aluminum boride (Al₂B) (space group P2/m) | DFT-r2SCAN | unit cell volume (72 atoms) 924.5 Å³